Calculated properties

| Crystal | Symmetry | Functional | Vibrational frequency with the highest IR intensity [1/cm] | Absolute infrared intensity of the most intense band [km/mol] | Total intensity of the IR-active modes [km/mol] | Highest polar LO phonon frequency [1/cm] | experimental value |
|---|---|---|---|---|---|---|---|
| Ba2 O5 Y2 | C2/m, monoclinic | r²SCAN | 246 | 1920 | 7130 | 562 | - |
| jeremejevite Al6(BO3)5F3 | - | r²SCAN | 1316 | 5601 | 23149 | 1446 | - |
| Br9 Cs3 Er2 | R-3c, rhombohedral | r2SCAN+rVV10 and r2SCAN | 189 | 334 | 1013 | 210 | - |
| Ag2 Ba1 S1 Se3 Si1 | Cm, monoclinic | r2SCAN+rVV10 and r2SCAN | 499 | 536 | 1922 | 521 | - |
| Li3 Nb4 O12 | P1, triclinic | r2SCAN and HSE06 | 552 | 4809 | 31619 | 918 | - |
| Bi1 Mn1 O5 V1 | P-1, triclinic | r2SCAN+U and HSE06 | 743 | 1788 | 7606 | 913 | - |
| LiUO2(PO4)·4H2O | P4/n, tetragonal | r2SCAN+rVV10 and r2SCAN | 3415 | 5263 | 17975 | 3547 | - |
| ZnTe (zinc telluride) | P6422, hexagonal | r2SCAN+rVV10 and r2SCAN | 178 | 204 | 390 | 206 | ZnTe (F-43m): zone-centre LO phonon = 209 cm⁻¹ (bulk, unstrained, Raman) |
| Mn1 Mo1 N2 | Pbcm, orthorhombic | r2SCAN and PBEsol+U | 529 | 439 | 1920 | 667 | - |
| Mg6 O8 Ti1 | Fm-3m, cubic | r²SCAN | 393 | 5142 | 10531 | 736 | - |
| O24 P6 S1 Sr10 | P-3, trigonal | r²SCAN | 1007 | 6789 | 23562 | 1112 | - |
| Ca2 O4 Ti1 | Fddd, orthorhombic | r²SCAN | 690 | 1128 | 5011 | 821 | - |
| Mn1 O6 Sb1 Sr2 | I4/m, tetragonal | r2SCAN+U and HSE06 | 633 | 3013 | 8667 | 778 | - |
| K6CoSe4 | P63mc | r2SCAN+rVV10 and HSE06 | 146 | 168 | 1142 | 217 | - |
| Cl2 Cs1 Li1 | C2/c, monoclinic | r2SCAN+rVV10 and r2SCAN | 358 | 147 | 645 | 437 | - |
| Co1 Cr2 Mn1 O6 | R3, rhombohedral | r2SCAN+U and HSE06 | 529 | 4259 | 7770 | 699 | - |
| Ga1 In1 S3 Te1 Zn1 | P1, triclinic | r2SCAN+rVV10 and r2SCAN | 294 | 573 | 2078 | 365 | - |
| Ba1 Co1 O8 S2 | P-1, triclinic | r2SCAN+U and HSE06 | 1064 | 2037 | 7523 | 1276 | - |
| LiFeMoO4Cl | P21/m | r2SCAN+U and HSE06 | 809 | 1566 | 5075 | 983 | - |
| ZrWO4 | I41/amd | r2SCAN+U and HSE06 | 326 | 4002 | 6462 | 650 | - |
| Ba1 N10 Si7 | Pc, monoclinic | r²SCAN | 789 | 2364 | 22526 | 1227 | - |
| double perovskite Gd2ZnTiO6 | - | r2SCAN and HSE06 | 191 | 1639 | 11301 | 691 | - |
| ZnInGaO4 | R3m | r²SCAN | 339 | 893 | 4161 | 664 | - |
| perovskite potassium magnesium trifluoride | Pm-3m, cubic | r²SCAN | 474 | 493 | 1115 | 567 | - |